Computed values

At the r2SCAN level, CuAg6F8 (No. 12) shows a mean atomic volume of 14.2 Å3/atom.